DFT results

Crystal & Space group & Functional & Antiferromagnetic ordering temperature in the absence of 4f moments [K] & Mean-field ordering temperature excluding 4f moments [K] & Paramagnetic Curie temperature θ$_{p}$ with 4f moments omitted [K] & Magnon bandwidth W [meV] & Maximum spin-wave velocity [km/s] & Minimum spin-wave velocity [km/s] \\
\hline
NaDyNiWO$_{6}$ & P2$_{1}$ & r2SCAN+U & 12 & 17 & -20 & 5.3 & 3.6 & 2.3 \\
Er5V2O12 & P-1 & r2SCAN+U & 33 & 552 & 501 & 1130 & 19 & 6.4 \\